Simulation summary

| crystal | symmetry | functional | result |
|---|---|---|---|
| ZrSe2 (zirconium diselenide) | P63mc | r2SCAN+rVV10 | electron DOS effective mass 4.5 m₀; electron effective density of states (Nc) at 300 K 2.4e+20 cm⁻³; spacing of the two lowest CBs 0.00 eV; hole effective mass m_h* 0.56 m₀; density-of-states mass m_d* for holes 1.9 m₀; effective density of states at the valence band edge at 300 K 6.4e+19 cm⁻³ |
| CeHPo | P-6m2 | r²SCAN | electron DOS effective mass 6.3 m₀; electron effective density of states (Nc) at 300 K 4e+20 cm⁻³; splitting between the lowest CB and the next like-spin CB 0.00 eV; hole effective mass m_h* 10 m₀; density-of-states mass m_d* for holes 8.3 m₀; effective density of states at the valence band edge at 300 K 6e+20 cm⁻³ |
| Fr4RbBr5 | Immm | r2SCAN+rVV10 | electron DOS effective mass 0.34 m₀; electron effective density of states (Nc) at 300 K 5e+18 cm⁻³; spacing of the two lowest CBs 1.00 eV; hole effective mass m_h* 5.1 m₀; density-of-states mass m_d* for holes 16 m₀; effective density of states at the valence band edge at 300 K 1.6e+21 cm⁻³ |
| LaAsO4 (lanthanum arsenate) | I41/amd | r²SCAN | electron DOS effective mass 0.61 m₀; electron effective density of states (Nc) at 300 K 1.2e+19 cm⁻³; spacing of the two lowest CBs 0.96 eV; hole effective mass m_h* 2.5 m₀; density-of-states mass m_d* for holes 11 m₀; effective density of states at the valence band edge at 300 K 8.7e+20 cm⁻³ |
| C26H32B2N2P2 | P-1 | r2SCAN+rVV10 | electron DOS effective mass 3.3 m₀; electron effective density of states (Nc) at 300 K 1.5e+20 cm⁻³; spacing of the two lowest CBs 0.06 eV; hole effective mass m_h* 15 m₀; density-of-states mass m_d* for holes 9.2 m₀; effective density of states at the valence band edge at 300 K 7e+20 cm⁻³ |
| Bi2RbCs2Cl9 | P321 | r2SCAN+rVV10 | electron DOS effective mass 0.83 m₀; electron effective density of states (Nc) at 300 K 1.9e+19 cm⁻³; spacing of the two lowest CBs 0.10 eV; hole effective mass m_h* 1.5 m₀; density-of-states mass m_d* for holes 3.1 m₀; effective density of states at the valence band edge at 300 K 1.3e+20 cm⁻³ |
| SrPb2CdCl8 | P2/m | r2SCAN+rVV10 | electron DOS effective mass 2.3 m₀; electron effective density of states (Nc) at 300 K 9e+19 cm⁻³; spacing of the two lowest CBs 0.39 eV; hole effective mass m_h* 1.2 m₀; density-of-states mass m_d* for holes 1.5 m₀; effective density of states at the valence band edge at 300 K 4.8e+19 cm⁻³ |
| NpScSr2O6 | P21/c | r²SCAN | electron DOS effective mass 9.7 m₀; electron effective density of states (Nc) at 300 K 7.5e+20 cm⁻³; splitting between the lowest CB and the next like-spin CB 0.00 eV; hole effective mass m_h* 8.2 m₀; density-of-states mass m_d* for holes 7.0 m₀; effective density of states at the valence band edge at 300 K 4.6e+20 cm⁻³ |
| Cr4InLiO8 | F-43m | r2SCAN+U | electron DOS effective mass 1.3 m₀; electron effective density of states (Nc) at 300 K 3.5e+19 cm⁻³; splitting between the lowest CB and the next like-spin CB 0.03 eV; hole effective mass m_h* 4.2 m₀; density-of-states mass m_d* for holes 5.2 m₀; effective density of states at the valence band edge at 300 K 3e+20 cm⁻³ |
| Pu2SrCs3O9 | Cm | r²SCAN | electron DOS effective mass 5.9 m₀; electron effective density of states (Nc) at 300 K 3.6e+20 cm⁻³; splitting between the lowest CB and the next like-spin CB 0.04 eV; hole effective mass m_h* 33 m₀; density-of-states mass m_d* for holes 16 m₀; effective density of states at the valence band edge at 300 K 1.6e+21 cm⁻³ |
| C16H16N4O3 | P-1 | r2SCAN+rVV10 | electron DOS effective mass 13 m₀; electron effective density of states (Nc) at 300 K 1.2e+21 cm⁻³; spacing of the two lowest CBs 0.00 eV; hole effective mass m_h* 27 m₀; density-of-states mass m_d* for holes 10 m₀; effective density of states at the valence band edge at 300 K 8.4e+20 cm⁻³ |
| CdSeO4 | Pmn21 | r²SCAN | electron DOS effective mass 0.35 m₀; electron effective density of states (Nc) at 300 K 5.3e+18 cm⁻³; spacing of the two lowest CBs 2.63 eV; hole effective mass m_h* 4.6 m₀; density-of-states mass m_d* for holes 7.6 m₀; effective density of states at the valence band edge at 300 K 5.3e+20 cm⁻³ |
| C14H34N4O4 | P-1 | r2SCAN+rVV10 | electron DOS effective mass 3.6 m₀; electron effective density of states (Nc) at 300 K 1.7e+20 cm⁻³; spacing of the two lowest CBs 0.13 eV; hole effective mass m_h* 39 m₀; density-of-states mass m_d* for holes 19 m₀; effective density of states at the valence band edge at 300 K 2e+21 cm⁻³ |
| 2H-VSe2 | P63/mmc | r2SCAN+rVV10 | electron DOS effective mass 3.8 m₀; electron effective density of states (Nc) at 300 K 1.9e+20 cm⁻³; splitting between the lowest CB and the next like-spin CB 0.30 eV; hole effective mass m_h* 1.8 m₀; density-of-states mass m_d* for holes 1.8 m₀; effective density of states at the valence band edge at 300 K 6.3e+19 cm⁻³ |
| BaNiCr2O8 | R-3 | r2SCAN+U | electron DOS effective mass 15 m₀; electron effective density of states (Nc) at 300 K 1.4e+21 cm⁻³; splitting between the lowest CB and the next like-spin CB 0.00 eV; energy distance to the bottom of the conduction band of opposite spin 0.03 eV; hole effective mass m_h* 4.0 m₀; density-of-states mass m_d* for holes 8.8 m₀ |
| C16H15NO2S | P-1 | r2SCAN+rVV10 | electron DOS effective mass 12 m₀; electron effective density of states (Nc) at 300 K 1.1e+21 cm⁻³; spacing of the two lowest CBs 0.07 eV; hole effective mass m_h* 13 m₀; density-of-states mass m_d* for holes 9.8 m₀; effective density of states at the valence band edge at 300 K 7.7e+20 cm⁻³ |
| CuKAsO4 | I-4 | r²SCAN | electron DOS effective mass 17 m₀; electron effective density of states (Nc) at 300 K 1.8e+21 cm⁻³; splitting between the lowest CB and the next like-spin CB 2.82 eV; energy distance to the bottom of the conduction band of opposite spin 2.07 eV; hole effective mass m_h* 6.8 m₀; density-of-states mass m_d* for holes 10 m₀ |
| Pb2As2O5 | P21/c | r²SCAN | electron DOS effective mass 2.5 m₀; electron effective density of states (Nc) at 300 K 1e+20 cm⁻³; spacing of the two lowest CBs 0.00 eV; hole effective mass m_h* 2.9 m₀; density-of-states mass m_d* for holes 4.8 m₀; effective density of states at the valence band edge at 300 K 2.6e+20 cm⁻³ |
| GaInLa2Se5 | Cmc21 | r2SCAN+rVV10 | electron DOS effective mass 0.45 m₀; electron effective density of states (Nc) at 300 K 7.6e+18 cm⁻³; spacing of the two lowest CBs 0.42 eV; hole effective mass m_h* 1.1 m₀; density-of-states mass m_d* for holes 1.9 m₀; effective density of states at the valence band edge at 300 K 6.3e+19 cm⁻³ |
| Sr2Ba2Sb3 | C2/m | r2SCAN+rVV10 | electron DOS effective mass 0.88 m₀; electron effective density of states (Nc) at 300 K 2.1e+19 cm⁻³; spacing of the two lowest CBs 0.34 eV; hole effective mass m_h* 1.8 m₀; density-of-states mass m_d* for holes 4.1 m₀; effective density of states at the valence band edge at 300 K 2.1e+20 cm⁻³ |
| CaB2C6 | Fmm2 | r²SCAN | electron DOS effective mass 0.71 m₀; electron effective density of states (Nc) at 300 K 1.5e+19 cm⁻³; spacing of the two lowest CBs 0.33 eV; hole effective mass m_h* 0.26 m₀; density-of-states mass m_d* for holes 1.3 m₀; effective density of states at the valence band edge at 300 K 3.8e+19 cm⁻³ |
| InLaS2 | P63/mmc | r2SCAN+rVV10 | electron DOS effective mass 1.2 m₀; electron effective density of states (Nc) at 300 K 3.1e+19 cm⁻³; spacing of the two lowest CBs 0.23 eV; hole effective mass m_h* 0.42 m₀; density-of-states mass m_d* for holes 0.43 m₀; effective density of states at the valence band edge at 300 K 7.2e+18 cm⁻³ |
| C13H12FNO4 | P-1 | r2SCAN+rVV10 | electron DOS effective mass 8.8 m₀; electron effective density of states (Nc) at 300 K 6.5e+20 cm⁻³; spacing of the two lowest CBs 0.18 eV; hole effective mass m_h* 5.2 m₀; density-of-states mass m_d* for holes 5.5 m₀; effective density of states at the valence band edge at 300 K 3.2e+20 cm⁻³ |
| PdFeTeO6 | C2 | r2SCAN+U | electron DOS effective mass 5.6 m₀; electron effective density of states (Nc) at 300 K 3.3e+20 cm⁻³; splitting between the lowest CB and the next like-spin CB 0.01 eV; hole effective mass m_h* 23 m₀; density-of-states mass m_d* for holes 15 m₀; effective density of states at the valence band edge at 300 K 1.4e+21 cm⁻³ |